Within r2SCAN, magnesium sulfide (MgS) [R3m] (300 K) is found to have an a-axis κph within one 100 nm crystallite of 18 W/m·K, an intragrain lattice thermal conductivity along b for a grain size of 100 nm of 18 W/m·K and an intragrain lattice thermal conductivity along c for a grain size of 100 nm of 16 W/m·K. Within r2SCAN with HSE06 band edges, a potassium-site vacancy in Bi4KF13 [I-4] (remark: further charges may be stable) is found to have a N_unpaired (q = 0) of 1 and a N_unpaired (q = -1) of 0.00. Sc3FeRu2 [P4/mmm] was studied in r2SCAN, where its plasma frequency equals 3.74 eV, its root mean square (RMS) electron velocity on the Fermi surface equals 3.87 ×10⁵ m/s, its product of resistivity and mean free path equals 15.7 ×10⁻¹⁶ Ω m², its lowest plasma frequency ωp equals 3.56 eV, its maximum plasma frequency equals 3.83 eV and its figure of merit ρλ along the optimal transport axis equals 15.1 ×10⁻¹⁶ Ω m². An ultrathin sheet of HgTeSe2 [C2/m] (N = 5 layers) was studied in rVV10, where its cleavage energy equals 0.60 J/m2. Sn2TlNaI6 [R3] was studied in r2SCAN+rVV10, where its E_above_hull equals 45 meV/atom, its atomization energy per atom equals 2.63 eV per atom, its calculated density equals 4.90 g/cc and its ΔHf (incl. SOC) equals -0.681 eV per atom. IrAgF6 [R-3] was studied in r2SCAN, where its atomic volume equals 14.5 Å3/atom. Within r2SCAN, InScSi2O7 [Imma] is found to have an average electron effective mass of 0.49 m_e. Within r2SCAN with spin–orbit coupling, holes in AlGaZnSe4 [I-4] is found to have an absolute Seebeck coefficient S(T = 600 K) at doping level N = 1e+18 cm⁻³ of 666 μV K⁻¹, an absolute Seebeck coefficient S(T = 600 K) at doping level N = 1e+19 cm⁻³ of 469 μV K⁻¹, an absolute Seebeck coefficient S(T = 600 K) at doping level N = 1e+20 cm⁻³ of 278 μV K⁻¹ and an absolute Seebeck coefficient S(T = 600 K) at doping level N = 1e+21 cm⁻³ of 126 μV K⁻¹. Within r2SCAN, AlGd3O [Pm-3m] is found to have a calculated energy gap of 0.00 eV. The (10-11) surface of CaMn(BO3)2 [R-3] (ending in O over half a plane of Ca and B) was studied in r2SCAN+U, where its local magnetic moment of the topmost Mn atoms equals 2.65 μ_B. Neodymium on the cadmium site in CdMg3Te4 [P-43m] was studied in HSE06 (remark: further charges may be stable; 4f levels left out), where its (0/+1) thermodynamic transition level above the valence band edge equals 2.71 eV and its (0/+1) thermodynamic transition level below the conduction band edge equals 0.04 eV. Pb4SrSeS4 [I4/m] was studied in r2SCAN+rVV10, where its atomic volume equals 27.0 Å3/atom. HgGdRbSe3 [Cmcm] was studied in r2SCAN+rVV10, where its centroid of the occupied Hg 5d PDOS (E_VBM = 0) equals -6.73 eV, its Se 4p PDOS per atom integrated over occupied states equals 4.8 and its centroid of the occupied Se 4p PDOS (E_VBM = 0) equals -1.71 eV. MgBe2P2 [P-3m1] (at 600 K) was studied in r2SCAN, where its phonon frequency at 50% of cumulative κ_lat (grain size 100 nm) equals 157 cm-1 and its phonon frequency at 90% of cumulative κ_lat (grain size 100 nm) equals 296 cm-1. AuCuMg4La2 [Amm2] was studied in r2SCAN, where its 400–700 nm absorption cross section per volume of a sphere in water in the small-particle limit equals 21 μm²/μm³ and its 700–1350 nm absorption cross section per volume of a sphere in water in the small-particle limit equals 4.5 μm²/μm³. CaSr2BaCl8 [Pmmm] was studied in r2SCAN+rVV10, where its E_above_hull equals 32 meV/atom, its atomization energy per atom equals 4.46 eV per atom and its calculated density equals 3.12 g/cc.